[r2SCAN] delta′-NbN (P63/mmc): resistivity times mean free path, ρλ (in the basal plane) = 28.95 10⁻¹⁶ Ω m², resistivity times mean free path, ρλ (along c) = 20.47 10⁻¹⁶ Ω m²
[HSE06] calcium selenate (CaSeO4) (Cmce), (110) face, outermost layer O, subsurface O and CaSe, from the bulk band edges: surface ionization energy = 9.21 eV
[r2SCAN] baghdadite (Ca3ZrSi2O9): mean Bader basin volume (Ca) = 12.0 Å³, mean Bader basin volume (Zr) = 10.3 Å³, mean Bader basin volume (Si) = 2.8 Å³, mean Bader basin volume (O) = 16.0 Å³
[r2SCAN+rVV10] face-centered cubic Au(110)/monoclinic HgCdO2(010) stack, lattice match 3 (remark: this method failed a lab check: work of separation): work of separation = 1.07 J/m²
[r2SCAN] Y2AsS (R-3m): resistivity rise at 300 K = 0.37 % per K, resistivity at 77 K = 2.5 μΩ cm, resistivity of 8nm wire along best of three axes at 300 K = 39 μΩ cm, current weighted mean free path at 300 K = 9.8 nm, Drude lifetime at 300 K = 11 fs, electronic thermal conductivity by Wiedemann Franz at 300 K = 42 W/(m K)
[r2SCAN+rVV10] SrThAs2 (R-3m): energy above hull = 0.0 meV/atom, cohesive energy = 5.22 eV/atom, density = 6.65 g/cm³, formation energy with spin-orbit coupling = -1.614 eV/atom
[r2SCAN] YTiAs2 (R-3m): states at the Fermi level = 0.38 per eV per atom
[r2SCAN+rVV10] CsPrZnTe3 (Cmcm): shear modulus = 11.8 GPa, Young's modulus = 29.9 GPa, Poisson ratio = 0.26, density = 5.33 g/cm³, hydrostatic bulk modulus = 19.6 GPa, universal anisotropy index = 2.7; vs measured: density = 5.379 g/cm³ (orthorhombic, 153 K, calculated from X-ray cell)
[HSE06] quadruple perovskite YCu3Fe4O12 (Im-3): calculated least direct gap = 2.07 eV
[r2SCAN] MgPt3Ga3 (R-3): states at Fermi level with spin-orbit coupling = 0.25 per eV per atom
[r2SCAN+U] CoRh3O6 (R-3m): largest atomic moment = 2.48 μB, magnetisation = 0.00 T, size of the spin polarisation at Fermi level = 0.00 %, lead of parallel spins over the best other order = -7 meV per magnetic atom
[r2SCAN] Sr3Pd4Ga2 (C2/m): elastic constant (C11) = 82.8 GPa, elastic constant (C12) = 42.0 GPa, elastic constant (C13) = 40.5 GPa, elastic constant (C22) = 120 GPa, elastic constant (C23) = 54.8 GPa, elastic constant (C33) = 93.9 GPa
[r2SCAN+SOC] TiZrBi (I4/mmm): density of states within about 0.2 eV of the Fermi level = 1.054 states/eV per atom
[HSE06] B2SbAs (Cm), Cm order with 56% unlike pairs: energy relative to the Cm order with 44% unlike pairs = -11.18 meV/atom
[PBE0] Al4BPAs4 (Imm2): calculated smallest direct gap = 2.118 eV
[r2SCAN] Y3Mg2AgAu2In (Amm2): mean Bader charge (Y) = 1.67 e, mean Bader charge (Mg) = 1.37 e, mean Bader charge (Ag) = -2.24 e, mean Bader charge (Au) = -2.49 e, mean Bader charge (In) = -0.54 e